First-principles data

SevenNet-0 (machine-learned potential) gives Ga<sub>2</sub>InO<sub>6</sub>Sc [P3m1, no. 156] a volume of the unit cell (Z = 1) of 119.6 Å³ and a volume per atom of 11.96 Å³. MACE-MPA-0 (machine-learned potential) predicts that NbPt2 [Fd-3m] has a volume of the unit cell (24 atoms) of 404.4 Å³. r²SCAN+rVV10 predicts that Br<sub>6</sub>Na<sub>2</sub>S [R-3, no. 148] has a volume of the unit cell (hexagonal axes) of 742.2 Å³ and a number of formula units Z of 3. PET-OMat-S (machine-learned potential) predicts that AuNi<sub>2</sub>Pd<sub>3</sub> [Cmmm, no. 65] has a volume of the unit cell (12 atoms) of 172.6 Å³.